[MACE-MPA-0 (machine-learned potential)] monoclinic SrRu2S4O2 (C2) (remark: doubtful: it relaxed to a cell whose proportions differ from the given one's by over 8%): unit cell volume (18 atoms) = 345.7 Å³
[HSE06] charge-disproportionated CaFeO3: unit cell volume (Z = 4) = 211.8 Å³